r²SCAN predicts that monoclinic Ga2O3 ((100) biaxial strain, ε = +2.4%) has a strain energy of 9.239 meV atom⁻¹ and an average in-plane normal stress (+ tensile, − compressive) of 5.775 GPa.
r2SCAN+rVV10 gives Ag3ThBr2Cl6 [No. 12] a centre of gravity of the occupied Br 4p states with respect to the Fermi energy of -2.12 eV, a number of 3p electrons per chlorine atom in filled states of 5.4 and a centre of gravity of the occupied Cl 3p states with respect to the Fermi energy of -2.93 eV.
r²SCAN gives intermetallic Y3Sc4Ga4 [No. 71] a heat of formation of -0.51 eV/atom.
r2SCAN+rVV10 predicts that the zirconium oxide Zr3O2 [No. 166] has a K_0 of 189 GPa.